tetragonal NNbO₂Sr (P4mm, No. 99) (on the lattice of BaNbNO2) was studied in HSE06+BSE, where its exciton binding energy (lowest direct state) equals 0.400 eV and its BSE refractive index at 589 nm equals 2.297. tetragonal AuH₅Rb₂ (I4mm, No. 107) (+1.2% biaxial strain in the (001) plane) was studied in G0W0+BSE, where its exciton binding energy (lowest direct state) equals 1.446 eV and its photon energy of the first optically allowed exciton resonance equals 3.056 eV. rhombohedral FeHfLiO₆Sn (R3, No. 146) (on the lattice of LiFeHfTiO6) was studied in HSE06+BSE, where its exciton binding energy (lowest direct state) equals 0.971 eV, its photon energy of the first optically allowed exciton resonance equals 3.773 eV and its BSE refractive index at 589 nm equals 2.085. Within G0W0+BSE, tetragonal BaS₄W (I4₁/a, No. 88) is found to have an exciton binding energy (lowest direct state) of 0.669 eV and a photon energy of the first optically allowed exciton resonance of 2.581 eV. moganite (O₂Si) (-0.8% biaxial strain in the (010) plane) was studied in HSE06+BSE, where its exciton binding energy (lowest direct state) equals 1.082 eV and its BSE refractive index at 589 nm equals 1.609. Experimentally, unstrained O2Si (amorphous) has a refractive index of 1.46 (infrared). Experimentally, unstrained O2Si (α-quartz, P3121) has an exciton binding energy of 0.6 eV (single crystal, approximate, absorption edge minus first exciton peak). monoclinic O₈Sr₂Zr₃ (C2/m, No. 12) was studied in HSE06+BSE, where its exciton binding energy (lowest direct state) equals 0.939 eV, its photon energy of the first optically allowed exciton resonance equals 4.863 eV and its BSE refractive index at 589 nm equals 2.034. orthorhombic N (Immm, No. 71) (at 1.5 GPa) was studied in HSE06+BSE, where its exciton binding energy (lowest direct state) equals 5.623 eV, its photon energy of the first optically allowed exciton resonance equals 7.528 eV, its absorption edge at α = 10 μm⁻¹ equals 7.431 eV, its R(589 nm) equals 3.640 % and its refractive index at a wavelength of 589 nm equals 1.472. As measured, N2 (solid) at ambient pressure has a refractive index of 1.22 (at 488 nm, 60 K). tetragonal Br₄CaK₂ (I4/mmm, No. 139) (on the lattice of Rb2CaBr4) was studied in G0W0+BSE, where its exciton binding energy (lowest direct state) equals 0.924 eV, its photon energy of the first optically allowed exciton resonance equals 5.713 eV and its BSE refractive index at 589 nm equals 1.692. Within HSE06+BSE, palmierite-type Ba₃Nb₂O₈ (+0.5% biaxial strain in the (0001) plane) is found to have an exciton binding energy (lowest direct state) of 1.220 eV, a photon energy of the first optically allowed exciton resonance of 5.087 eV and a BSE refractive index at 589 nm of 1.989. Within G0W0+BSE, AsF4 (P1) (at 3 GPa) is found to have an exciton binding energy (lowest direct state) of 2.976 eV, a photon energy of the first optically allowed exciton resonance of 6.206 eV and a BSE refractive index at 589 nm of 1.591. tetragonal Cl₄Cs₂RbTl (I4/mmm, No. 139) was studied in HSE06+BSE, where its exciton binding energy (lowest direct state) equals 1.243 eV, its photon energy of the first optically allowed exciton resonance equals 3.737 eV and its BSE refractive index at 589 nm equals 1.871. rhombohedral F₆PbRe (R3̄m, No. 166) was studied in HSE06+BSE, where its exciton binding energy (lowest direct state) equals 2.760 eV and its photon energy of the first optically allowed exciton resonance equals 3.556 eV. rhombohedral NaH₃N₃C₃O₃Cl (R3m, No. 160) (-2.25% biaxial strain in the (0001) plane) was studied in G0W0+BSE, where its exciton binding energy (lowest direct state) equals 3.670 eV and its BSE refractive index at 589 nm equals 1.562. tetragonal O₆SeY₂ (I4̄2m, No. 121) was studied in HSE06+BSE, where its exciton binding energy (lowest direct state) equals 1.506 eV, its photon energy of the first optically allowed exciton resonance equals 5.197 eV and its BSE refractive index at 589 nm equals 1.972. rhombohedral Al₂MgO₆Ti (R3̄, No. 148) was studied in HSE06+BSE, where its exciton binding energy (lowest direct state) equals 1.486 eV, its photon energy of the first optically allowed exciton resonance equals 3.912 eV and its BSE refractive index at 589 nm equals 2.036. cubic perovskite CsCaCl3 (Pm-3m) was studied in G0W0+BSE, where its exciton binding energy (lowest direct state) equals 1.370 eV, its photon energy of the first optically allowed exciton resonance equals 7.384 eV and its BSE refractive index at 589 nm equals 1.675. In experiments on CsCaCl3 (Pm-3m), the refractive index is 1.603 (at 589 nm). CsKH2I4 (I422) was studied in HSE06+BSE, where its exciton binding energy (lowest direct state) equals 0.716 eV, its photon energy of the first optically allowed exciton resonance equals 3.952 eV and its BSE refractive index at 589 nm equals 2.140. Within HSE06+BSE, CsKZrF6 (P312) (-3% biaxial strain in the (10-10) plane) is found to have an exciton binding energy (lowest direct state) of 3.792 eV, a photon energy of the first optically allowed exciton resonance of 6.104 eV and a BSE refractive index at 589 nm of 1.503. cubic CSe₂ (Pa3̄, No. 205) (at 2 GPa) was studied in G0W0+BSE, where its exciton binding energy (lowest direct state) equals 1.037 eV, its photon energy of the first optically allowed exciton resonance equals 2.860 eV and its BSE refractive index at 589 nm equals 2.366. Within HSE06+BSE, Li2MgHgF6 (R3) is found to have an exciton binding energy (lowest direct state) of 1.394 eV, a photon energy of the first optically allowed exciton resonance of 3.691 eV and a BSE refractive index at 589 nm of 1.640. Within HSE06+BSE, monoclinic O₃S (P2₁/c, No. 14) (+2% uniaxial strain along [001]) is found to have an exciton binding energy (lowest direct state) of 2.263 eV, a photon energy of the first optically allowed exciton resonance of 5.811 eV and a BSE refractive index at 589 nm of 1.695. cubic Kr (Fm3̄m, No. 225) was studied in HSE06+BSE, where its exciton binding energy (lowest direct state) equals 2.011 eV, its photon energy of the first optically allowed exciton resonance equals 6.640 eV and its BSE refractive index at 589 nm equals 1.480. As measured, Kr (solid, Fm-3m) has an exciton binding energy of 1.5 eV (single crystal, n=1 Frenkel exciton) and a refractive index of 1.367 (at 589 nm, 67 K). Within HSE06+BSE, monoclinic Ba₂Br₂HgO₂ (C2/m, No. 12) (+1.2% uniaxial strain along [001]) is found to have an exciton binding energy (lowest direct state) of 1.323 eV, a photon energy of the first optically allowed exciton resonance of 4.534 eV and a BSE refractive index at 589 nm of 2.083. cubic O₄SiTi (F4̄3m, No. 216) was studied in G0W0+BSE, where its exciton binding energy (lowest direct state) equals 2.557 eV, its photon energy of the first optically allowed exciton resonance equals 5.745 eV and its BSE refractive index at 589 nm equals 1.538. Within HSE06+BSE, orthorhombic CaO₂ (Cmcm, No. 63) (-1.5% biaxial strain in the (001) plane) is found to have an exciton binding energy (lowest direct state) of 2.595 eV. Within HSE06+BSE, trigonal C₆H₁₆ClN (P31c, No. 159) (at 2 GPa) is found to have an exciton binding energy (lowest direct state) of 1.435 eV, a photon energy of the first optically allowed exciton resonance of 6.446 eV and a BSE refractive index at 589 nm of 1.734. Within QSGW+BSE, cubic AlH₆K₂Li (at 1.5 GPa) is found to have an exciton binding energy (lowest direct state) of 0.645 eV and a BSE refractive index at 589 nm of 1.827. orthorhombic KO (Cmce, No. 64) (+1.5% uniaxial strain along [100]) was studied in HSE06+BSE, where its exciton binding energy (lowest direct state) equals 2.567 eV and its photon energy of the first optically allowed exciton resonance equals 3.130 eV. Within HSE06+BSE, rhombohedral CaHfO₆Sb₂ (R3, No. 146) is found to have an exciton binding energy (lowest direct state) of 0.525 eV, a photon energy of the first optically allowed exciton resonance of 4.078 eV and a BSE refractive index at 589 nm of 2.241. zircon-type LuO₄V (-1.5% biaxial strain in the (001) plane) was studied in HSE06+BSE (remark: doubtful), where its exciton binding energy (lowest direct state) equals 1.000 eV and its BSE refractive index at 589 nm equals 2.191. reidite (ZrSiO4) (I41/a) (+0.8% biaxial strain in the (001) plane) was studied in HSE06+BSE, where its exciton binding energy (lowest direct state) equals 0.788 eV, its photon energy of the first optically allowed exciton resonance equals 5.252 eV and its BSE refractive index at 589 nm equals 2.121. Experimentally, unstrained ZrSiO4 (zircon, I41/amd) has a refractive index of 1.95 (average value). Within G0W0+BSE, monoclinic O₃SSi₂ (Cc, No. 9) (P1 order with 54% unlike pairs) is found to have an exciton binding energy (lowest direct state) of 1.192 eV, a photon energy of the first optically allowed exciton resonance of 6.830 eV and a BSE refractive index at 589 nm of 1.694.